With r2SCAN, we obtain for InS2Tl in R-3m, #166 a density of 6.56 g/cm³, an energy above competing phases of -18 meV/atom and a cohesive energy of 3.30 eV/atom.
With PBE, we obtain for Al4Ir3Si3 in Im-3m, #229 a formation energy of -0.49 eV per atom.
Calculations on Ca5Pt3Au2 in P4/mmm with r2SCAN yield a density of 8.95 g/cm³, an energy above competing phases of 34 meV/atom, a cohesive energy of 4.34 eV/atom and a states at Fermi level of 0.37 per eV per atom.
Calculations on P4S5 in P21/m (gap: HSE06, wavelength: 589, thickness: 500) with r2SCAN yield a calculated Kane energy of the transition across the least direct gap of 0.17 eV.
Calculations on BiCa2NbO6 in P4/mmm, #123 with vdW-DF-C09 yield a calculated band gap of 0.00 eV.
Calculations on Cu2Si2Y in P4/nmm, #129 with r2SCAN yield a density of 5.80 g/cm³, an energy above competing phases of 74 meV/atom, a cohesive energy of 4.81 eV/atom and a states at Fermi level of 0.33 per eV per atom.
With AM05, we obtain for AsLi6P in P-6m2, #187 (+3% biaxial strain in the (10-10) plane) a hole mass (harmonic mean over directions) of 0.461 m_e, an energy relative to the unstrained cell of 7.686 meV/atom and a mean in-plane stress, positive in tension of 2.461 GPa.
Calculations on Be3Ir3OsPt in P4mm, #99 with PBEsol yield a volume of 11.6 Å³ per atom.
Calculations on Ba2HfO6Zr in Fm-3m, #225 with r2SCAN yield a formation energy of -3.62 eV per atom.
With r²SCAN+rVV10, we obtain for LaRhSi2 in Cmcm, #63 a volume of 19.2 Å³ per atom.
Calculations on BiNa2Sn in P4/mmm, #123 with r²SCAN+rVV10 yield a least plasma energy over polarisations of 2.23 eV, a share of sunlight that a flat surface absorbs of 22 %, a plasmonic quality −ε1/ε2 at 633 nm of 8.92, a reflectance at 633 nm of 67 % and a contrast of the reflectance between polarisations at 633 nm of 89 points.
Calculations on Ca4SeTe3 in Pm-3m, #221 with PBEsol yield a static dielectric constant of 14.8.
Calculations on a sheet of AlCl3 in C2/m (1 layer) with PET-OMat-S+D3(BJ) (machine-learned potential) yield a cleavage energy of 0.19 J/m².
Calculations on a 2D sheet of SSeW (two layers, turned 180°, S over W) with HSE06 (remark: doubtful) yield an ionization energy of 4.74 eV.
Calculations on α-NaFeO2-type HfN2Sr with r2SCAN yield a density of 8.56 g/cm³, an energy above competing phases of 17 meV/atom and a cohesive energy of 6.03 eV/atom.
With PBEsol, we obtain for F2HNa in R-3m, #166 an elastic constant C33 of 94.95 GPa, an elastic constant C44 of 6.09 GPa, a Poisson's ratio (Hill average) of 0.356, a longitudinal speed of sound in a polycrystal of 4.744 km/s, a transverse speed of sound in a polycrystal of 2.244 km/s and an elastic Debye temperature of 327.5 K.